Within DFT-r2SCAN, NbPt2Cu (P4/mmm) is found to have an interband ε2 (3 eV) of 19 and an interband ε2 (5 eV) of 7.7.
Within DFT-r2SCAN, YWB3 (#11) is found to have a reflectance (450 nm) of 46 %, a reflectance (550 nm) of 47 %, a reflectance (633 nm) of 49 % and a reflectance (650 nm) of 50 %.
Al5O7(OH) (P63mc) was studied in the RPA on the volume (on r2SCAN's orbitals), where its volume by the RPA equals 8.53 Å³ per atom.
Within r2SCAN with HSE06 band edges, F_O in Na2BeB2O5 (#15) (8f (0.17, 0.09, 0.87), growth conditions giving the lowest defect formation energy) is found to have a formation energy with Fermi level at valence band top (charge +1) of -2.57 eV, a formation energy with Fermi level at valence band top (charge 0) of 2.83 eV and a formation energy with Fermi level at valence band top (charge -1) of 7.33 eV.
pyrochlore Nd2Tc2O7 (300 K) was studied in DFT-r2SCAN, where its cubic forces at classical thermal displacements percent of harmonic equals 14, its four phonon percent of heat carrying phonons scattering equals 12 and its tunnelling percent of conductivity equals 11.
Within DFT-HSE06, Ra2PuO2(PO4)2 (#12) is found to have a calculated band gap of 3.05 eV.
Within HSE06+D3(BJ), ZrSn3S4Se4 (#156) is found to have a volume of 23.3 Å³/atom.
Within r2SCAN+rVV10, I4/mmm Ca4Bi2O(001) on Pa-3 SrN2O6(100) is found to have a work of separation of 0.41 J/m², a shortest distance across of 2.36 Å and an interface dipole of -0.49 eV.